First-principles data

* YbPdIr (Imma): SCAN unit cell volume 204.4 Å³, number of formula units Z 4
* Ti15WSi16 (No. 8): DFT (r2SCAN) unit cell volume 937.6 Å³, number of formula units Z 2
* Nb4CrN5 (No. 87): SevenNet-l3i5 (machine-learned potential) unit cell volume (Z = 2) 213.8 Å³
* LiCo3O4 (No. 65): r2SCAN+U unit cell volume 148.5 Å³, number of formula units Z 2
* Pb2O3 (No. 14): RPBE unit cell volume (20 atoms) 341.8 Å³
* TiAl2 (No. 194): DFT (r2SCAN) unit cell volume 189.7 Å³, number of atoms in the cell 12
* Cu3AsSeS3 (No. 8): DFT (PBEsol) unit cell volume (16 atoms) 299.3 Å³
* SbGaNAs (P3m1): DFT (PBE) unit cell volume (8 atoms) 164.9 Å³
* chalcopyrite MgGeP2: DFT (r2SCAN) unit cell volume (16 atoms) 353.0 Å³, volume per atom 22.06 Å³
* zero-dimensional perovskite Cs4PbBr6 (R-3c): HSE06+D3 unit cell volume (hexagonal axes, Z = 6) 2708 Å³
* LaY3N4 (No. 221): MS-B86bl unit cell volume 126.7 Å³, number of atoms in the cell 8
* LaIn2Bi (P4/mmm): DFT (r2SCAN) unit cell volume 114.8 Å³, number of atoms in the cell 4
* Ag3Au2Zn (No. 123): DFT (r2SCAN) unit cell volume (Z = 1) 102.0 Å³, volume per atom 17.00 Å³
* Na3AuO (No. 221): SCAN unit cell volume 93.04 Å³, number of atoms in the cell 5
* Li3Ra2TaN4 (No. 15): DFT (r2SCAN) unit cell volume 649.2 Å³, number of formula units Z 4
* CaPtIn2 (Cmcm): DFT (r2SCAN) unit cell volume (16 atoms) 362.9 Å³, volume per atom 22.68 Å³